{"formula": "HgS", "sg": "Pmmn", "xc": "r2SCAN+rVV10", "energy above hull [meV/atom]": 120, "cohesive energy [eV/atom]": 2.03, "density [g/cm³]": 7.68, "formation energy with spin-orbit coupling [eV/atom]": -0.133, "lab value": "HgS (phase not stated): cohesive energy 2.04 eV per atom (298 K), density 7.73 g/cm³; HgS (α (cinnabar), P3121): formation enthalpy -58.2 kJ/mol (298 K)"}
{"formula": "KO3At", "sg": "R3c", "xc": "PBEsol", "volume [Å³ per atom]": 16.1}
{"formula": "Ti2Rh2Co2ZnAl", "sg": "P-4m2", "xc": "r²SCAN", "lattice constant a [Å]": 4.188, "lattice constant c [Å]": 5.924, "density [g/cm³]": 8.178, "mean distance to the nearest neighbour [Å]": 2.558}
{"formula": "VDyO4", "sg": "I4_1/amd", "xc": "PBEsol+U", "net moment [μB per atom]": 0.83}
{"formula": "40.9Al2O3-16.5Lu2O3-28.3HfO2-14.2SiO2 glass (mol%)", "xc": "r2SCAN+rVV10", "remark": "a learned potential made the glass", "Cahill-Pohl minimum thermal conductivity at 300 K [W/(m K)]": 1.0, "Cahill-Pohl minimum thermal conductivity at high temperature [W/(m K)]": 1.2, "longitudinal speed of sound [km/s]": 5.49, "transverse speed of sound [km/s]": 2.94}
{"formula": "NiSi2(110)/BaNb2O6(010)", "xc": "r2SCAN+rVV10", "shortest distance across [Å]": 1.70, "interface dipole [eV]": 0.893}
{"formula": "TlCs2F5", "sg": "C2/m", "xc": "r²SCAN", "electrons per atom (filled shells, Cs 5p)": 5.9, "band centre from the valence band top (filled shells, Cs 5p) [eV]": -4.49, "electrons per atom (filled shells, Tl 6s)": 0.6, "band centre from the valence band top (filled shells, Tl 6s) [eV]": -4.25, "electrons per atom (filled shells, Tl 6p)": 0.6, "band centre from the valence band top (filled shells, Tl 6p) [eV]": -2.34}
{"formula": "TiGe", "sg": "Cmcm", "xc": "r²SCAN", "plasma energy [eV]": 2.8, "root mean square Fermi speed [×10⁶ m/s]": 0.33, "states of both spins at Fermi level [per eV per atom]": 0.46, "electron phonon coupling lambda": 0.31, "transport electron phonon coupling": 0.30, "phonon energy below which half of the transport coupling lies [meV]": 22}
{"formula": "Co3B", "sg": "Pnma", "case": "neutral B vacancy (V_B), in the boron-rich limit", "xc": "r²SCAN", "unrelaxed formation energy [eV]": 1.26}
{"formula": "Ni7Ba6F26", "sg": "Immm", "xc": "r2SCAN+U and HSE06", "remark": "has imaginary modes", "highest polar longitudinal frequency [cm-1]": 512}
{"formula": "ordered Mg0.8Cd0.2Te", "sg": "P3m1", "case": "hole-type charge carriers", "xc": "r2SCAN+SOC", "Seebeck coefficient at 600 K (doping 1e+18 per cm³) [μV/K]": 467, "Seebeck coefficient at 600 K (doping 1e+19 per cm³) [μV/K]": 276, "Seebeck coefficient at 600 K (doping 1e+20 per cm³) [μV/K]": 127, "Seebeck coefficient at 600 K (doping 1e+21 per cm³) [μV/K]": 54}
{"formula": "Ac2ZrN2S2", "sg": "I4/mmm", "xc": "r²SCAN", "energy above hull [meV/atom]": 0.0, "cohesive energy [eV/atom]": 6.18, "density [g/cm³]": 7.38, "formation energy with spin-orbit coupling [eV/atom]": -2.146}